(11-20)-oriented Ta2BP surface (space group P6_3/mmc), 6.6 Å thick layer / DFT-r2SCAN / average DOS within approximately ±0.2 eV of the Fermi level: 0.500 states/eV per atom
SrZn2O3 (space group Immm), electrons / HSE06+SOC / (S²σ/τ)_max at T = 300 K: 2.3 ×10¹⁰ W/(m K² s) / (S²σ/τ)_max at T = 600 K: 6.3 ×10¹⁰ W/(m K² s) / (S²σ/τ)_max at T = 900 K: 11 ×10¹⁰ W/(m K² s)
NiNb2O6 (space group P42/mnm) / DFT-HSE06 / magnitude of the largest Ni magnetic moment within atomic spheres: 1.72 Bohr magnetons
CaMg2Au2Zn2 (space group R-3m) / DFT-r2SCAN / real part of the dielectric function at 633 nm: -14 / imaginary part of the dielectric function at 633 nm: 7.4
K3Pm3US8 (space group R-3m) / r2SCAN+rVV10 (remark: 4f levels left out) / energy above hull (E_hull): 23 meV per atom / mass density: 4.04 g/cm³ / total magnetic moment without the 4f contribution: 0.00 μB per formula unit
corundum-type chromic oxide / r2SCAN+U / mean net atomic charge of Cr from Bader analysis: 1.87 e / mean net atomic charge of O from Bader analysis: -1.24 e
SrNiAl2 (space group R3m), Ag_Ni defect, 12.5% Ag-doped / DFT-r2SCAN / average DOS within approximately ±0.4 eV of the Fermi level: 0.547 states/eV per atom
CsCu2Sc3Te6 (space group C2/m) / r2SCAN+SOC (remark: The undoped crystal's own electrons and holes change the coefficient by 10 μV/K or more up to 10¹⁹ per cm³ at 300 K, up to 10¹⁹ at 600 K and up to 10²⁰ at 900 K, and the second set's often at heavier doping and lower temperature too. Those values hang on the gap, and on giving electrons and holes the same relaxation time. r2SCAN usually makes a gap too narrow. HSE06 gives these bands a gap of 0.47 eV) / intrinsic conductivity per unit relaxation time (σ/τ) along the best-conducting principal axis at T = 300 K: 0.62 ×10¹⁸ per Ω m s / intrinsic conductivity per unit relaxation time (σ/τ) along the best-conducting principal axis at T = 600 K: 3.5 ×10¹⁸ per Ω m s / intrinsic conductivity per unit relaxation time (σ/τ) along the best-conducting principal axis at T = 900 K: 7.7 ×10¹⁸ per Ω m s / undoped σ/τ along the second-best conducting axis at 300 K: 0.39 ×10¹⁸ per Ω m s / undoped σ/τ along the second-best conducting axis at 600 K: 2.1 ×10¹⁸ per Ω m s / undoped σ/τ along the second-best conducting axis at 900 K: 4.6 ×10¹⁸ per Ω m s